Task: estimate the r2SCAN with HSE06 band edges result for a Tl-for-Pb substitution (Tl_{Pb}) in tetragonal O3PbTe (at the chemical potential limit most favorable to the defect).
Answer: formation energy with Fermi level at valence band top (charge +1) -0.31 eV, formation energy with Fermi level at valence band top (charge 0) 1.18 eV and formation energy with Fermi level at valence band top (charge -1) 2.35 eV

Task: estimate the r2SCAN with HSE06 band edges result for an Al-for-Ti substitution (Al_{Ti}) in O8Sr6Ti (Fm-3m) (at the chemical potential limit most favorable to the defect) (remark: further charges may be stable).
Answer: formation energy with Fermi level at valence band top (charge 0) 1.65 eV and formation energy with Fermi level at valence band top (charge -1) 2.98 eV

Q: What does r2SCAN with HSE06 band edges give for a native Ge interstitial (Ge_{i}) in beta-NaFeO2-type GeN2Zn (atomic chemical potentials pinned by the products of host decomposition) (remark: further charges may be stable)?
A: The formation energy with Fermi level at valence band top (charge +2) is 3.43 eV, the formation energy with Fermi level at valence band top (charge +1) is 5.81 eV, the formation energy with Fermi level at valence band top (charge 0) is 8.24 eV and the formation energy with Fermi level at valence band top (charge -1) is 11.38 eV.

Q: What does r2SCAN with HSE06 band edges give for Pb on C's site in 4H-SiC (P63mc) (site 2b at 1/3 2/3 0.44, in the growth that favours it most)?
A: The formation energy with Fermi level at valence band top (charge +4) is 6.82 eV, the formation energy with Fermi level at valence band top (charge +3) is 6.75 eV, the formation energy with Fermi level at valence band top (charge +2) is 7.20 eV, the formation energy with Fermi level at valence band top (charge +1) is 7.96 eV, the formation energy with Fermi level at valence band top (charge 0) is 9.24 eV and the formation energy with Fermi level at valence band top (charge -1) is 12.70 eV.

Task: estimate the r2SCAN with HSE06 band edges result for a Mg-for-Ga substitution (Mg_{Ga}) in 2H-AsGa (at the chemical potential limit most favorable to the defect).
Answer: formation energy with Fermi level at valence band top (charge 0) 0.87 eV and formation energy with Fermi level at valence band top (charge -1) 0.91 eV

Q: What does r2SCAN with HSE06 band edges give for an O vacancy (V_{O}) in BaO12Sr3Ti4 (I4mm) (8c site (0.25, 0.25, 0.51), most favorable growth conditions for this defect) (remark: further charges may be stable; By its imaginary polar vibration the perfect crystal would distort at 0 K, and these numbers are for the undistorted form)?
A: The formation energy with Fermi level at valence band top (charge +2) is -6.21 eV.

Task: estimate the r2SCAN with HSE06 band edges result for interstitial Ru in monoclinic ZrO2 (P21/c) (in the growth that favours it most) (remark: further charges may be stable).
Answer: formation energy with Fermi level at valence band top (charge +4) -4.79 eV, formation energy with Fermi level at valence band top (charge +3) -3.52 eV, formation energy with Fermi level at valence band top (charge +2) -1.56 eV, formation energy with Fermi level at valence band top (charge 0) 4.77 eV, formation energy with Fermi level at valence band top (charge -1) 9.38 eV and formation energy with Fermi level at valence band top (charge -2) 13.70 eV

Task: estimate the r2SCAN with HSE06 band edges result for Sb on Sn's site in BaSn(PO4)2 (C2/m) (in the growth that favours it most).
Answer: formation energy with Fermi level at valence band top (charge +1) -3.06 eV and formation energy with Fermi level at valence band top (charge -1) 4.39 eV

Q: What does r2SCAN+rVV10 with HSE06 band edges give for a Cd-for-Ag substitution (Cd_{Ag}) in Ag5CsTe3 (P4_2/mnm) (4g site at (0.18, 0.82, 0), under growth conditions most favorable to the defect)?
A: The formation energy with Fermi level at valence band top (charge +1) is 0.01 eV and the formation energy with Fermi level at valence band top (charge 0) is 0.52 eV.

Task: estimate the r2SCAN with HSE06 band edges result for a N-for-S substitution (N_{S}) in enargite-type Cu3PS4 (Wyckoff position 2a at (0, 0.14, 0.62), chemical potentials most favourable to the defect).
Answer: formation energy with Fermi level at valence band top (charge 0) 2.27 eV and formation energy with Fermi level at valence band top (charge -1) 2.39 eV

Q: What does r2SCAN with HSE06 band edges give for C on O's site in BaSi2O5 (C2/c) (site 8f at 0.24 0.44 0.78, in the growth that favours it most)?
A: The formation energy with Fermi level at valence band top (charge 0) is 4.17 eV, the formation energy with Fermi level at valence band top (charge -1) is 7.89 eV and the formation energy with Fermi level at valence band top (charge -2) is 13.03 eV.

Task: estimate the r2SCAN with HSE06 band edges result for a Mg vacancy (V_{Mg}) in Mg5SSe4 (Immm) (Wyckoff position 2a at (0, 0, 0), chemical potentials most favourable to the defect) (remark: further charges may be stable).
Answer: formation energy with Fermi level at valence band top (charge +4) 1.44 eV, formation energy with Fermi level at valence band top (charge +2) 1.32 eV, formation energy with Fermi level at valence band top (charge +1) 2.40 eV, formation energy with Fermi level at valence band top (charge 0) 2.04 eV, formation energy with Fermi level at valence band top (charge -1) 2.32 eV and formation energy with Fermi level at valence band top (charge -2) 2.84 eV

Q: What does r2SCAN+rVV10 with HSE06 band edges give for the Li interstitial (Li_{i}) in β-OPb (Pbcm) (at the chemical potential limit most favorable to the defect)?
A: The formation energy with Fermi level at valence band top (charge +1) is -0.55 eV.

Task: estimate the r2SCAN+rVV10 with HSE06 band edges result for the H interstitial (H_{i}) in S3Sb2 (C2/m) (at the chemical potential limit most favorable to the defect).
Answer: formation energy with Fermi level at valence band top (charge +1) -0.04 eV and formation energy with Fermi level at valence band top (charge -1) 2.56 eV

Task: estimate the r2SCAN with HSE06 band edges result for a native Zn interstitial (Zn_{i}) in MgO8Zn7 (P3m1) (at the chemical potential limit most favorable to the defect) (remark: further charges may be stable).
Answer: formation energy with Fermi level at valence band top (charge 0) 3.50 eV

Q: What does r2SCAN with HSE06 band edges give for interstitial N in Zr3O3N2 (Cmcm) (in the growth that favours it most) (remark: further charges may be stable)?
A: The formation energy with Fermi level at valence band top (charge +3) is -0.98 eV, the formation energy with Fermi level at valence band top (charge +2) is 0.50 eV, the formation energy with Fermi level at valence band top (charge +1) is 1.76 eV, the formation energy with Fermi level at valence band top (charge 0) is 3.35 eV, the formation energy with Fermi level at valence band top (charge -1) is 5.33 eV and the formation energy with Fermi level at valence band top (charge -2) is 9.07 eV.